Computed values

formula  space group  case  method  remark  result
rhombohedral Ba3NdIrO6  No. 167  -  r2SCAN meta-GGA  -  density-of-states mass of conduction electrons 2.4 m₀; conduction-band effective DOS at 300 K 9.3e+19 cm^-3; energy distance from the lowest conduction band to the next 0.43 eV; valence-band hole effective mass 4.6 m₀; density of states effective mass of holes 8.0 m₀; VB effective density of states at 300 K 5.7e+20 cm^-3
MnSn2F6  C2/c  -  r²SCAN+U  -  CB effective mass me* at 12° from the a* direction 0.73 m₀; electron effective mass me* at 12° from c 0.89 m₀; electron m* (∥ b) 0.95 m₀
orthorhombic W2Cr  No. 63  (001) face, 4.3 Å film  DFT-LDA  -  density of states within about 0.2 eV of the Fermi energy 1.079 states/eV per atom
monoclinic Ba3Zn2Ge2  No. 12  -  r2SCAN meta-GGA  -  absolute value of eQV_zz/h at the germanium nucleus 49.9 MHz; highest-frequency Ge NQR line 8.09 MHz
orthorhombic BaCeGe2  No. 63  -  PET-OMat-S (machine-learned potential)  -  formation energy per atom -0.63 eV/atom
cubic Nb4Ga2C  No. 227  -  r2SCAN meta-GGA  metallic, and in good metals electrons carry most of the heat  Pugh ratio (K/G) 1.85; longitudinal wave speed cL 6.56 km s⁻¹; transverse acoustic velocity 3.68 km s⁻¹; Debye sound velocity vD 4.09 km s⁻¹; Debye characteristic temperature 492 K; κ_min 1.3 W m⁻¹ K⁻¹
tetragonal ordered Hf1.5Ti0.5Rh  No. 99  -2.25% biaxial strain in the (001) plane  GGA-PBEsol  -  density of states within about 0.2 eV of the Fermi energy 0.621 states/eV per atom; energy relative to the unstrained structure 11.61 meV per atom; average in-plane normal stress (+ tensile, − compressive) -4.690 GPa
LiRaAgAs2  I-4m2  (100) surface, 6.9 Å film  GGA-PBEsol  -  density of states within about 0.2 eV of the Fermi energy 0.297 states/eV per atom
tetragonal Zr2FePdBi2  No. 122  mobile electrons  r²SCAN + SOC  The undoped crystal's own electrons and holes change the coefficient by 10 μV/K or more up to 10¹⁸ per cm³ at 600 K and up to 10¹⁹ at 900 K, and the second set's often at heavier doping and lower temperature too. Those values hang on the gap, and on giving electrons and holes the same relaxation time. HSE06 gives these bands a gap of 1.00 eV  Seebeck coefficient at 300 K and a carrier concentration of 1e+18 cm⁻³ -547 uV/K; Seebeck coefficient at 300 K and a carrier concentration of 1e+19 cm⁻³ -350 uV/K; Seebeck coefficient at 300 K and a carrier concentration of 1e+20 cm⁻³ -171 uV/K; Seebeck coefficient at 300 K and a carrier concentration of 1e+21 cm⁻³ -65 uV/K
orthorhombic Rh2CuB  No. 63  -  r2SCAN meta-GGA  -  Bader volume averaged over Rh sites 14.4 Å3; Bader volume averaged over Cu sites 11.0 Å3; Bader volume averaged over B sites 6.4 Å3
rhombohedral YI3 (yttrium iodide)  No. 148  -  r²SCAN+rVV10  -  shear elastic modulus 7 GPa; tensile modulus 19 GPa
amorphous ZrSiO4  -  Ge on Si's site, mean over sites, Fermi level at the valence band's top, against Ge and Si  r2SCAN meta-GGA  the same calculation in HSE06 failed its lab check; a learned potential made the glass  defect formation enthalpy in charge state +1 3.58 eV; defect formation enthalpy in charge state 0 3.68 eV; defect formation enthalpy in charge state -1 7.79 eV; defect formation enthalpy in charge state -2 10.37 eV
monoclinic GaSnI4  No. 12  -  r2SCAN meta-GGA  -  mass density 4.43 g/cm³; decomposition energy (negative if stable) 0 meV per atom; crystal binding energy relative to isolated atoms 2.41 eV/atom
Sr0.5Pb0.5Sn0.75Ti0.25O3/KTaO3 heterojunction, pseudomorphic on KTaO3(001)  -  -  a dielectric-dependent hybrid + SOC  -  valence-band offset (Sr0.5Pb0.5Sn0.75Ti0.25O3 minus KTaO3) 0.855 eV; calculated Eg(Sr0.5Pb0.5Sn0.75Ti0.25O3) 3.971 eV; calculated Eg(KTaO3) 3.775 eV
amorphous Te26.7O61.7Li10Ti1.7  -  -  r²SCAN+rVV10  a learned potential made the glass; this method failed its lab check; its conductivities tend to be low  Allen–Feldman (AF) thermal conductivity at T = 300 K 0.528 W m⁻¹ K⁻¹; thermal diffusivity κ/(ρc) at 300 K 0.248 mm²/s
Mg2AgAu  Fm-3m  -  r2SCAN meta-GGA  -  shear elastic modulus 33.8 GPa; tensile modulus 89.3 GPa; Poisson ratio (ν) 0.32; mass density 8.31 g/cm³; bulk modulus (K) 82.9 GPa; AU 2.5